We ran PBEsol+DMFT on YRhC (P42/mmc) (on the lattice of YCoC) and found that its Sommerfeld coefficient is 3.444 mJ/(mol K²). When La2TeI2 (No. 166) is calculated with r2SCAN+rVV10, the phonon contribution to the entropy (T = 50 K) is 51.0 J/(mol K), the phonon contribution to the entropy (T = 100 K) is 114.0 J/(mol K), the phonon contribution to the entropy (T = 200 K) is 193.0 J/(mol K), the phonon contribution to the entropy (T = 298 K) is 241.5 J/(mol K), the phonon contribution to the entropy (T = 600 K) is 327.5 J/(mol K) and the phonon contribution to the entropy (T = 1000 K) is 391.0 J/(mol K). When Ca5Ni2Sb (No. 140) is calculated with r2SCAN, harmonic, the first phonon band gap edge ratio from r2SCAN (upper/lower, 1 when there is no gap) is 1, the r2SCAN zero-point vibrational energy is 24.7 meV atom⁻¹ and the harmonic vibrational entropy at 298 K from r2SCAN is 308.8 J/(mol K). When Fe6CN2 (No. 162) (at a pressure of 5 GPa) is calculated with PBEsol+DMFT, the Sommerfeld coefficient is 76.050 mJ/(mol K²). We ran r2SCAN on HfZr2Ni3PdAs4 (No. 6) and found that its energy above the convex hull is 47 meV atom⁻¹, its cohesive energy is 5.13 eV per atom, its DOS at the Fermi level is 0.16 per eV per atom, its bare electronic specific heat coefficient γ is 4.1 mJ/(mol K²), its crystal density is 8.62 g cm⁻³ and its ΔEf with SOC is -0.835 eV per atom. We ran r2SCAN on Ca3Cu2Ag4 (C2/m) and found that its energy above the convex hull is 67 meV atom⁻¹, its cohesive energy is 3.01 eV per atom, its DOS at the Fermi level is 0.35 per eV per atom, its bare electronic specific heat coefficient γ is 7.38 mJ/(mol K²) and its crystal density is 5.78 g cm⁻³. We ran r2SCAN on TaCr3Ga2C2 (No. 156) and found that its energy above the convex hull is 49 meV atom⁻¹, its cohesive energy is 5.12 eV per atom, its DOS at the Fermi level is 0.24 per eV per atom, its bare electronic specific heat coefficient γ is 4.56 mJ/(mol K²), its crystal density is 8.28 g cm⁻³ and its ΔEf with SOC is -0.207 eV per atom. When Ti3S2Se4 (No. 156) ((0001)-plane biaxial strain: -0.5%) is calculated with PBEsol+DMFT, the Sommerfeld coefficient is 4.887 mJ/(mol K²). We ran r2SCAN on La3AgAl3 (C2/m) and found that its energy above the convex hull is 55 meV atom⁻¹, its cohesive energy is 4.03 eV per atom, its DOS at the Fermi level is 0.63 per eV per atom, its bare electronic specific heat coefficient γ is 10.29 mJ/(mol K²) and its crystal density is 5.52 g cm⁻³. We ran r2SCAN on Zr2VPt9 (No. 123) and found that its energy above the convex hull is 17 meV atom⁻¹, its cohesive energy is 6.50 eV per atom, its DOS at the Fermi level is 0.37 per eV per atom, its bare electronic specific heat coefficient γ is 10.6 mJ/(mol K²), its crystal density is 17.39 g cm⁻³ and its ΔEf with SOC is -0.877 eV per atom. We ran r2SCAN on CaCoZn11 (No. 12) and found that its energy above the convex hull is 50 meV atom⁻¹, its cohesive energy is 1.91 eV per atom, its DOS at the Fermi level is 0.35 per eV per atom, its bare electronic specific heat coefficient γ is 10.7 mJ/(mol K²) and its crystal density is 6.99 g cm⁻³. When weberite-type Nd3NbO7 (No. 62) is calculated with r2SCAN, the constant-volume heat capacity (Cv, 50 K) is 42 J/(mol K), the constant-volume heat capacity (Cv, 100 K) is 101 J/(mol K), the constant-volume heat capacity (Cv, 200 K) is 183 J/(mol K), the constant-volume heat capacity (Cv, 298 K) is 221 J/(mol K), the constant-volume heat capacity (Cv, 600 K) is 258 J/(mol K) and the constant-volume heat capacity (Cv, 1000 K) is 268 J/(mol K). When V2RuPt8 (No. 12) is calculated with r2SCAN, the energy above the convex hull is 65 meV atom⁻¹, the cohesive energy is 5.89 eV per atom, the DOS at the Fermi level is 0.87 per eV per atom, the bare electronic specific heat coefficient γ is 22.7 mJ/(mol K²), the crystal density is 17.99 g cm⁻³ and the ΔEf with SOC is -0.325 eV per atom. We ran r2SCAN on Y2NiGa8 (No. 123) and found that its energy above the convex hull is 35 meV atom⁻¹, its cohesive energy is 3.74 eV per atom, its DOS at the Fermi level is 0.32 per eV per atom, its bare electronic specific heat coefficient γ is 8.2 mJ/(mol K²) and its crystal density is 6.72 g cm⁻³. We ran r2SCAN on Ca2MgPd2 (P4/mbm) and found that its energy above the convex hull is 65 meV atom⁻¹, its cohesive energy is 3.41 eV per atom, its DOS at the Fermi level is 0.40 per eV per atom, its bare electronic specific heat coefficient γ is 4.75 mJ/(mol K²) and its crystal density is 4.63 g cm⁻³. We ran PBEsol+DMFT on Hf3VC4 (No. 139) (lattice fixed to that of Hf3TaC4) and found that its Sommerfeld coefficient is 8.800 mJ/(mol K²). We ran r2SCAN, quasi-harmonic to first order, at constant pressure, with the electrons' part, if any on BaCa2O3 (No. 164) and found that its heat capacity at constant pressure at room temperature (r2SCAN) is 135.6 J/(mol K). When Ag6IF12 (No. 148) is calculated with r2SCAN, the energy above the convex hull is 67 meV atom⁻¹, the cohesive energy is 2.82 eV per atom, the DOS at the Fermi level is 0.37 per eV per atom, the bare electronic specific heat coefficient γ is 16.7 mJ/(mol K²), the crystal density is 5.47 g cm⁻³ and the ΔEf with SOC is -1.283 eV per atom. When Pd3Si (I-4) is calculated with r2SCAN, the energy above the convex hull is 27 meV atom⁻¹, the cohesive energy is 4.82 eV per atom, the DOS at the Fermi level is 0.41 per eV per atom, the bare electronic specific heat coefficient γ is 3.92 mJ/(mol K²) and the crystal density is 10.08 g cm⁻³. Experiment gives Pd3Si (Pnma) a density of 10.118 g/cm³ (X-ray). When La2Zn4InSi3 (P-4m2) is calculated with r2SCAN, the energy above the convex hull is 60 meV atom⁻¹, the cohesive energy is 3.46 eV per atom, the DOS at the Fermi level is 0.28 per eV per atom, the bare electronic specific heat coefficient γ is 6.6 mJ/(mol K²) and the crystal density is 6.23 g cm⁻³. We ran r2SCAN on bytízite (Cu3SbSe3) and found that its phonon contribution to the entropy (T = 50 K) is 52.5 J/(mol K), its phonon contribution to the entropy (T = 100 K) is 126.0 J/(mol K), its phonon contribution to the entropy (T = 200 K) is 229.6 J/(mol K), its phonon contribution to the entropy (T = 298 K) is 295.4 J/(mol K), its phonon contribution to the entropy (T = 600 K) is 415.1 J/(mol K) and its phonon contribution to the entropy (T = 1000 K) is 504.0 J/(mol K). In experiments on it, the standard entropy is 311 J/(mol K) (298 K, EMF). When Sr2Mg3Au2 (No. 12) is calculated with r2SCAN, the energy above the convex hull is 16 meV atom⁻¹, the cohesive energy is 2.77 eV per atom, the DOS at the Fermi level is 0.46 per eV per atom, the bare electronic specific heat coefficient γ is 7.56 mJ/(mol K²), the crystal density is 5.79 g cm⁻³ and the ΔEf with SOC is -0.554 eV per atom. We ran r2SCAN on CaCTeO5 (No. 61) and found that its phonon contribution to the entropy (T = 50 K) is 11.2 J/(mol K), its phonon contribution to the entropy (T = 100 K) is 42.4 J/(mol K), its phonon contribution to the entropy (T = 200 K) is 104.0 J/(mol K), its phonon contribution to the entropy (T = 298 K) is 154.4 J/(mol K), its phonon contribution to the entropy (T = 600 K) is 263.2 J/(mol K) and its phonon contribution to the entropy (T = 1000 K) is 356.0 J/(mol K). When Ta8Sn (No. 139) is calculated with r2SCAN, the energy above the convex hull is 60 meV atom⁻¹, the cohesive energy is 7.45 eV per atom, the DOS at the Fermi level is 0.96 per eV per atom, the bare electronic specific heat coefficient γ is 20.43 mJ/(mol K²), the crystal density is 15.68 g cm⁻³ and the ΔEf with SOC is -0.020 eV per atom.